Task: estimate the PBE result for PbF4 (P-1).
Answer: cell volume V (20 atoms) 490.2 Å³

Task: estimate the PBEsol result for Cs4RbAuO2S (P4/mmm).
Answer: unit cell volume (Z = 1) 311.9 Å³ and volume per atom 34.66 Å³

Q: What does GFN1-xTB (tight binding) give for NbWS4 (P-6m2)?
A: The cell volume V (Z = 1) is 100.7 Å³ and the volume per atom is 16.79 Å³.

Task: estimate the r2SCAN, at 300 K with vibrations result for Be4Si2O7(OH)2 (Cmc2_1).
Answer: unit cell volume 614.7 Å³ and number of formula units Z 4

Q: What does r2SCAN give for ordered K0.5Na0.5OsO3 (Imma)?
A: The volume of the unit cell (40 atoms) is 540.4 Å³.

Q: What does revPBE give for Ge3Si (P-4m2)?
A: The cell volume V is 95.94 Å³, the number of atoms in the cell is 4 and the volume per atom is 23.98 Å³.

Q: What does r2SCAN+rVV10 give for LiMg4InO6 (P4/nmm)?
A: The cell volume V is 232.1 Å³ and the number of formula units Z is 2.

Q: What does r2SCAN+rVV10 give for antifluorite Ag2Te (Fm-3m)?
A: The conventional cell volume (12 atoms) is 294.2 Å³.

Q: What does PBE give for WC (Pmma)?
A: The cell volume (Z = 2) is 54.48 Å³.

Task: estimate the r2SCAN result for AgPdF4 (C2/m).
Answer: unit cell volume 177.0 Å³ and number of formula units Z 2

Task: estimate the r2SCAN result for ScCrRh2 (P4/mmm).
Answer: unit cell volume (4 atoms) 60.72 Å³

Q: What does PBE give for K2ReICl5 (I4mm)?
A: The cell volume V is 556.6 Å³ and the number of formula units Z is 2.